Computed values

* BSi$_{2}$Ti$_{6}$ (P$\bar{6}$2m): MACE-MPA-0 (machine-learned potential) cell volume V 131.6 Å³, number of atoms in the cell 9
* F$_{2}$GaO$_{6}$ScSe$_{2}$ (Pm): r2SCAN meta-GGA cell volume V 161.7 Å³, number of formula units Z 1, volume per atom 13.47 Å³
* Ta2O5 (Cmmm): PET-OMAD-S (machine-learned potential) cell volume V (Z = 2) 192.9 Å³, volume per atom 13.78 Å³
* low-temperature monoclinic BaBiO3 (P21/c): DFT (PBEsol) cell volume V (Z = 4) 327.8 Å³
* ReFeNi2 (Pmmn): r2SCAN meta-GGA cell volume V 96.88 Å³, number of formula units Z 2
* AuIn$_{2}$Ni (P$\bar{3}$m1): DFT (PBEsol) cell volume V 77.16 Å³, number of formula units Z 1
* In$_{3}$OsSc$_{2}$ (P4/mmm): r2SCAN meta-GGA cell volume V 132.9 Å³, number of formula units Z 1
* Pd8AgTe2 (C2/m): DFT-LDA cell volume V (Z = 2) 349.0 Å³
* Ag$_{4}$BaZn$_{4}$ (I4/m): r2SCAN meta-GGA cell volume V (Z = 2) 381.4 Å³, volume per atom 21.19 Å³
* Ho$_{2}$O$_{13}$Te$_{5}$ (P$\bar{1}$): r2SCAN+rVV10 cell volume V 595.6 Å³, number of atoms in the cell 40, volume per atom 14.89 Å³
* CaGeZn (P6$_{3}$/mmc): HSE06 hybrid DFT cell volume V 132.2 Å³, number of formula units Z 2
* half-Heusler BiMgNi (F$\bar{4}$3m): PET-OMAD-S (machine-learned potential) cell volume V (Z = 4) 236.1 Å³
* In$_{4}$Rh$_{2}$Ti$_{5}$ (Pbam): r2SCAN meta-GGA cell volume V (22 atoms) 391.6 Å³, volume per atom 17.80 Å³
* CuO$_{7}$P$_{2}$Pb (P2$_{1}$/c): r2SCAN meta-GGA cell volume V 559.7 Å³, number of atoms in the cell 44
* rutile F$_{2}$Fe (P4$_{2}$/mnm): r2SCAN+U+rVV10 cell volume V 72.72 Å³, number of formula units Z 2
* In$_{2}$LuO$_{6}$Y (I$\bar{4}$2m): DFT (PBE) cell volume V (20 atoms) 269.2 Å³
* CuHfScSe$_{4}$ (Imma): r2SCAN meta-GGA cell volume V 646.5 Å³, number of atoms in the cell 28, volume per atom 23.09 Å³
* BaTe$_{6}$Zr (Amm2): PBE+D3(BJ) cell volume V (Z = 2) 483.1 Å³
* Cd$_{6}$In$_{6}$MgZn$_{3}$ (P1): PET-OMat-S (machine-learned potential) cell volume V 375.3 Å³, number of formula units Z 1
* In$_{6}$O$_{12}$W (R$\bar{3}$): r2SCAN+rVV10 cell volume V (hexagonal axes) 696.0 Å³, number of formula units Z 3
* Dy$_{2}$LiPd$_{5}$ (I4/mmm): r2SCAN meta-GGA cell volume V (Z = 2) 271.5 Å³
* Ba2Sr2MnFeWSbO12 (P42): r2SCAN meta-GGA cell volume V (Z = 2) 534.0 Å³, volume per atom 13.35 Å³
* Hf$_{5}$Ru$_{3}$ (P4/mmm): r2SCAN-L cell volume V (8 atoms) 144.9 Å³
* fluorite CdF2 (Fm-3m): optB88-vdW cell volume V (12 atoms) 162.8 Å³
* Al$_{4}$FeTi$_{3}$ (P4/mmm): MS-B86bl cell volume V 121.3 Å³, number of formula units Z 1
* Ir4Cu3Ni (Fmm2): PET-OMat-S (machine-learned potential) cell volume V (Z = 4) 425.6 Å³
* TaRe2Al (Fm-3m): r2SCAN meta-GGA cell volume V (Z = 4) 244.0 Å³
* Ca2Au2Al6Si3 (I4mm): r2SCAN meta-GGA cell volume V (Z = 2) 491.4 Å³
* MgTa2B6 (P6/mmm): r2SCAN meta-GGA cell volume V 83.52 Å³, number of atoms in the cell 9
* BaVO3 (Cmmm): PET-OMAD-S (machine-learned potential) cell volume V (Z = 2) 118.6 Å³
* Li$_{2}$NbO$_{4}$Ta (Pmma): r2SCAN+rVV10 cell volume V 153.9 Å³, number of atoms in the cell 16
* Br$_{4}$CsH$_{2}$K (I422): OFR2 cell volume V 483.0 Å³, number of atoms in the cell 16, volume per atom 30.19 Å³